Calculated properties

Pd3ZnB [Cmmm, no. 65]
functional: r2SCAN
d_NN(Pd–B): 2.11 Å
d_NN(Pd–Zn): 2.57 Å

ZnO (zinc oxide) [P63mc, no. 186], 300 K
functional: r2SCAN
lattice thermal conductivity: 35 W/(m K)
phonon thermal conductivity of the isotopically pure crystal: 38 W/(m K)
lattice thermal conductivity at a crystallite size of 100 nm: 17 W/(m K)
phonon thermal diffusivity D_ph: 12 mm²/s
ρc_v: 2.81 MJ/(m³ K)
heat-capacity-weighted relative anharmonic linewidth (% of phonon frequency): 0.73
measured: ZnO (wurtzite, P63mc): thermal conductivity = 0.54 W/(cm K) (300 K)